Calculated properties

GGA-PBEsol gives Al1 Ca1 Ga2 (Cmcm) a lowest optical phonon at the zone centre (negative if imaginary) of 78.54 cm⁻¹.
r2SCAN meta-GGA predicts that Mo1 Nb1 W10 (P-1) has a lowest optical phonon at the zone centre (negative if imaginary) of 135.4 cm⁻¹.
r2SCAN meta-GGA gives Ga1 S8 Zr5 (C2/m) a states at the Fermi level of 0.55 per eV per atom.
MS1 predicts that Li4 Sc3 Te8 Y1 (C2/m) has a calculated band gap of 0.93 eV.